With r2SCAN, we obtain for tetragonal Cr₂Pt₉Au (P4/mmm) a sizes of spin moments (with spin-orbit coupling, Cr) of 3.13 μB.

Calculations on the foordite SnNb₂O₆(100)/rhombohedral Ga₂O₃(011̄2) interface with r²SCAN+rVV10 with HSE06 band edges yield a valence offset (film less substrate) of 2.32 eV and a conduction offset (film less substrate) of 0.16 eV.

Calculations on Hf2V2GeSi (P4mm) with r2SCAN yield a shear modulus of 86.2 GPa, a Young's modulus of 221 GPa, a Poisson ratio of 0.28, a density of 9.61 g/cm³, a hydrostatic bulk modulus of 168 GPa and a universal anisotropy index of 3.1.

Calculations on rhombohedral BaCaPdAu (R3m) with r2SCAN yield a colour CIELAB (L*) of 75, a colour CIELAB (a*) of 9, a colour CIELAB (b*) of 3 and a colour CIELAB (C*) of 10.

Calculations on orthorhombic Sc₂ZrNiAg₂Al₃ (Amm2) with r2SCAN yield a colour CIELAB (L*) of 76, a colour CIELAB (a*) of 1, a colour CIELAB (b*) of 0.00 and a colour CIELAB (C*) of 1.

Calculations on tetragonal Mg₃Pd₁₂Bi (P4/mmm) with r2SCAN yield a resistivity times mean free path along worst axis of 22.8 ×10⁻¹⁶ Ω m².

Calculations on Cd2IBr3 (C2/m) with r²SCAN+rVV10 yield an electrons per atom (filled shells, Cd 4d) of 10, a band centre from the valence band top (filled shells, Cd 4d) of -7.63 eV, an electrons per atom (filled shells, I 5p) of 5.5, a band centre from the valence band top (filled shells, I 5p) of -1.48 eV, an electrons per atom (filled shells, Br 4p) of 5.6 and a band centre from the valence band top (filled shells, Br 4p) of -2.02 eV.

With r2SCAN, we obtain for Cu8Ge2Si (Immm) a width of hyperbolic range of 0.00 eV and a mean interband ε2 from 800 to 2500 nm of 40.